Compound & Space group & Functional & Phonon entropy at 50 K [J/(mol K)] & Phonon entropy at 100 K [J/(mol K)] & Phonon entropy at 200 K [J/(mol K)] & Phonon entropy at 298 K [J/(mol K)] & Phonon entropy at 600 K [J/(mol K)] & Phonon entropy at 1000 K [J/(mol K)] & measured \\
\hline
triclinic Ni$_{2}$GaSeS$_{2}$ & P1 & DFT (r2SCAN) & 19.8 & 60.0 & 131.4 & 183.0 & 282.0 & 357.6 & - \\
Gd3NbO7 & P-1 & DFT (r2SCAN) & 21 & 69 & 167 & 248 & 417 & 552 & - \\
petedunnite (CaZnSi$_{2}$O$_{6}$) & - & DFT (r2SCAN) & 7 & 34 & 101 & 161 & 299 & 416 & - \\
monoclinic As$_{2}$P & C2/m & r²SCAN+rVV10 & 13.2 & 34.2 & 69.6 & 95.4 & 144.9 & 182.7 & - \\
monoclinic Cs$_{2}$Gd$_{6}$N$_{2}$Te$_{7}$ & C2/m & r²SCAN+rVV10 & 143 & 333 & 578 & 734 & 1022 & 1238 & - \\
cubic Cr$_{3}$Rh & Pm-3n & DFT (r2SCAN) & 6.4 & 32.0 & 82.4 & 118.0 & 185.2 & 235.6 & - \\
cubic Ti$_{8}$ON$_{7}$ & Fm-3m & DFT (r2SCAN) & 3 & 34 & 139 & 243 & 478 & 672 & - \\
monoclinic PbCuP$_{2}$O$_{7}$ & P2$_{1}$/c & DFT (r2SCAN) & 23 & 67 & 147 & 214 & 364 & 492 & - \\
monoclinic Ca$_{2}$SiF$_{8}$ & C2/m & DFT (r2SCAN) & 14 & 55 & 146 & 226 & 393 & 527 & - \\
orthorhombic ScAu$_{3}$ & Pmmn & DFT (r2SCAN) & 31.2 & 76.8 & 137.6 & 175.6 & 244.0 & 294.8 & - \\
eta-Mo$_{6}$Ni$_{6}$C & - & DFT (r2SCAN) & 17 & 88 & 235 & 344 & 558 & 720 & - \\
SrF2 & P-62m & DFT (r2SCAN) & 6.0 & 23.7 & 58.8 & 84.6 & 134.1 & 171.6 & SrF2 (Fm-3m): standard entropy = 82.1 J/(mol K) (298 K) \\